DFT results

[r2SCAN] cubic Y3ScO6 [Ia-3, No. 206]: cell volume (80 atoms) = 1132 Å³
[r2SCAN] hexagonal CoCuAl6 [P-6m2, No. 187]: cell volume (Z = 1) = 115.1 Å³
[LDA] IrPtSn4 [P4/mmm]: cell volume = 127.2 Å³, number of atoms in the cell = 6
[PBEsol] tetragonal HgAl2S4 [I-4, No. 82]: cell volume (Z = 2) = 311.2 Å³
[rev-vdW-DF2] BN [Fm-3m]: cell volume = 43.03 Å³, number of formula units Z = 4, volume per atom = 5.379 Å³
[r2SCAN] La2HgCd2As4 [P3m1]: cell volume (9 atoms) = 245.3 Å³, volume per atom = 27.26 Å³
[PBEsol] orthorhombic InCuSb2 [Cmmm, No. 65]: cell volume = 194.3 Å³, number of formula units Z = 2
[AM05] hexagonal Nd3Ni13B2 [P6/mmm, No. 191]: cell volume = 229.1 Å³, number of atoms in the cell = 18
[rev-vdW-DF2] hexagonal NbWS4 [P-6m2, No. 187]: cell volume = 111.4 Å³, number of formula units Z = 1, volume per atom = 18.57 Å³
[PBEsol] HfTaCAs [P-6m2]: cell volume (Z = 2) = 116.5 Å³, volume per atom = 14.56 Å³
[r²SCAN+rVV10] cubic HgFe2O4 [Fd-3m, No. 227]: cell volume = 671.4 Å³, number of atoms in the cell = 56
[rVV10] trigonal SnPt2SSe5 [P3m1, No. 156]: cell volume = 206.5 Å³, number of atoms in the cell = 9, volume per atom = 22.94 Å³